First-principles data

Formula, Space group, Method, Volume of the unit cell (Z = 6) [Å³]
Mn1 O5 Sr2 Y1, #12, r2SCAN+U, 765.7